First-principles data

platinum titanium oxide Pt$_2$TiO$_6$ (space group Pbcn, No. 60) | r2SCAN+U, quasi-harmonic to first order | directionally averaged coefficient of linear thermal expansion α$_L$ at room temperature from r2SCAN+U: 4.9 10⁻⁶/K | average linear CTE (300–1000 K, r2SCAN+U): 6.3 10⁻⁶/K | mean Grüneisen coefficient at room temperature using Hubbard-corrected r2SCAN: 1.21 | thermal pressure coefficient (∂P/∂T)_V at room temperature (r2SCAN+U): 3.35 MPa/K